Computed values

r2SCAN+rVV10 with HSE06 band edges run on Re3TlSe4Cl2 (P-1), H at an interstitial site, at the defect's most favorable μ limit finished: formation energy (EF = Eg/2) = 1.88 eV
r2SCAN+U run on WNb2O7F (Cmmm) finished: n(F 2p) per atom summed over filled states = 5.5, band center ε_2p − EF of occupied F states = -7.08 eV
r2SCAN meta-GGA run on A15 AlMo3 finished: min. optical phonon freq. at Γ (imag. as negative) = 163.0 cm⁻¹
r2SCAN meta-GGA run on ordered W0.75Mo0.25Ta2 (Immm), at a pressure of 8 GPa finished: average DOS within approximately ±0.4 eV of the Fermi level = 0.884 states/eV per atom
r2SCAN meta-GGA run on TaPt5Cu2 (I4/mmm) finished: ρλ product along the least favorable axis = 20.5 ×10⁻¹⁶ Ω m²
r2SCAN+rVV10 with HSE06 band edges run on orthorhombic Ag2SeO4(011)/cubic InP(110) interface finished: Ev(Ag2SeO4) - Ev(InP) = -1.46 eV, Ec(Ag2SeO4) - Ec(InP) = -0.810 eV
HSE06 hybrid DFT run on 2H-CuFeO2 (P63/mmc) finished: calculated electronic band gap = 1.83 eV [experiment: CuFeO2 (R-3m): band gap 1.5 eV (p-type)]
HSE06 hybrid DFT run on GaAg2BS4 (I-4), H at an interstitial site finished: (+1/-1) charge transition level above the VBM = 1.44 eV, (+1/-1) charge transition level below the CBM = 1.38 eV
r2SCAN+rVV10 run on rock-salt NiO(100)/monoclinic SrBi2O4(100) finished: work of separation per unit area = 0.60 J m-2, shortest nearest-neighbor distance across the interface = 2.28 angstrom, interface dipole potential = 0.90 eV
r2SCAN meta-GGA run on ordered LaMg0.5Zn1.5Pt (Cm), (001) surface plane, terminated by half a plane of Zn, with Mg beneath finished: work function φ = 3.42 eV
r2SCAN meta-GGA run on zirconium gallium phosphide (Zr2GaP) (Cmcm) finished: main component Vzz of the EFG tensor at Ga = -4.79 ×10²¹ V/m², Ga quadrupolar asymmetry parameter ηQ = 0.59, absolute value of eQV_zz/h at the gallium nucleus = 19.8 MHz, position of the highest-frequency peak in the gallium NQR spectrum = 10.5 MHz, main component Vzz of the EFG tensor at P = -3.57 ×10²¹ V/m², P quadrupolar asymmetry parameter ηQ = 0.05
HSE06 hybrid DFT run on FeKH4P4O14 (P-1) finished: size of the largest magnetic moment inside any iron atomic sphere = 4.12 μB
r2SCAN meta-GGA run on beta-tungsten, (310) surface plane finished: surface energy σ = 3.73 J m-2 [experiment: W (Im-3m): mean surface energy 2.9 J/m²]
r2SCAN meta-GGA run on nickel rhodium sulfide (Ni3Rh3S8) (R-3m), isolated Mn impurity (remark: it replaces Ni) finished: heat of solution ΔH_sol at the solubility limit = 0.04 eV, volume change = 3.4 Å³ per solute atom, impurity magnetic moment = 3.3 μB
OFR2 run on Hf-Cr compound HfCr2 (Fd-3m) finished: crystal density = 10.82 g cm⁻³, electronic density of states at the Fermi level N(EF) = 0.53 per eV per atom [experiment: HfCr2 (C14, P63/mmc): density 10.2 g/cm³]
r2SCAN+rVV10 run on Pnma CoB(001) on Pnma GdGaO3(110) finished: shortest nearest-neighbor distance across the interface = 1.37 angstrom, interface dipole potential = 0.00827 eV
r2SCAN meta-GGA run on Mo2Ru2N (P63/mmc) finished: shear modulus = 166 GPa, elastic modulus (E) = 424 GPa
r2SCAN meta-GGA run on cerium neptunium phosphide (CeNp5P6) (C2/m) finished: cell volume per atom = 24.3 Å^3/atom
r2SCAN meta-GGA run on lanthanum yttrium cobalt phosphide (LaYCo4P4) (P4/mmm) finished: bulk elastic modulus = 133 GPa
r2SCAN meta-GGA run on Mo-Ni-Rh compound MoNi2Rh (I-4m2) finished: partial DOS of Mo 4d states at EF per eV and Mo atom = 1.01, partial DOS of Ni 3d states at EF per eV and Ni atom = 0.67, partial DOS of Rh 4d states at EF per eV and Rh atom = 0.51
r2SCAN meta-GGA run on β-manganese sulfide (F-43m), evaluated at temperature T = 300 K finished: lattice heat conductivity = 22 W m-1 K-1, κ_lat without phonon-isotope scattering = 22 W m-1 K-1, κph with boundary scattering for 100 nm grains = 7.8 W m-1 K-1, lattice thermal diffusivity = 12 mm²/s, isochoric heat capacity per unit volume = 1.77 MJ/(m³ K), heat-capacity-weighted anharmonic linewidth (% of frequency) = 1.9
r2SCAN+rVV10 run on tetragonal NbP(001)/tetragonal Th2N2Te(103) finished: shortest nearest-neighbor distance across the interface = 2.04 angstrom
HSE06 hybrid DFT run on ScTiZn (P4/nmm) finished: cell volume per atom = 18.4 Å^3/atom
r2SCAN + spin-orbit coupling run on Ti-Au-In compound Ti2Au2In (P4/mbm) finished: Ti orbital moment for magnetization along the c axis = -0.010 μB